DFT results

Lu(SeO₃)F (space group P2₁/c, No. 14) / r2SCAN / valence-band separation Ev1 − Ev2 0.00 eV
CsSb(PO₄)₂ (space group R3̄, No. 148) / r2SCAN / valence-band separation Ev1 − Ev2 0.00 eV
Y5Si3N9 (space group Cmce) / r2SCAN / valence-band separation Ev1 − Ev2 0.00 eV
Rb₆SeBr₂Cl₂ (space group C2/m, No. 12) / r²SCAN+rVV10 / valence-band separation Ev1 − Ev2 0.00 eV
LiMoO2(PO4) (space group Pbcn) / r2SCAN / valence-band separation Ev1 − Ev2 0.00 eV
ordered RbSnSb₀.₅P₀.₅ (space group P3m1, No. 156) / r²SCAN+rVV10 / valence-band separation Ev1 − Ev2 0.00 eV
Ca₂La₂MgTi₃O₁₂ (space group P1, No. 1) / r2SCAN / valence-band separation Ev1 − Ev2 0.00 eV
BaAgAuSnSe4 (space group C2) / r²SCAN+rVV10 / valence-band separation Ev1 − Ev2 1.53 eV
SrCaB₂O₅ (space group Pbca, No. 61) / r2SCAN / valence-band separation Ev1 − Ev2 0.00 eV
Sc₂Zr₅O₁₃ (space group R3, No. 146) / r2SCAN / valence-band separation Ev1 − Ev2 0.08 eV
ScVCo₂Sb₂ (space group Pmn2₁, No. 31) / r2SCAN / valence-band separation Ev1 − Ev2 0.08 eV
GaBr₂F (space group Pnna, No. 52) / r²SCAN+rVV10 / valence-band separation Ev1 − Ev2 0.00 eV
Fr₅CuO₂Se (space group P4/mmm, No. 123) / r²SCAN+rVV10 / valence-band separation Ev1 − Ev2 0.00 eV
SrIn2O4 (space group Pnma) / r2SCAN / valence-band separation Ev1 − Ev2 0.00 eV
Cs₄Mg₃Cl₁₀ (space group I4/mmm, No. 139) / r²SCAN+rVV10 / valence-band separation Ev1 − Ev2 0.00 eV
Pb2CdUO6 (space group P21/c) / r2SCAN / valence-band separation Ev1 − Ev2 0.00 eV